With optB88-vdW, we obtain for B1 MgS a unit cell volume (8 atoms) of 144.0 Å³.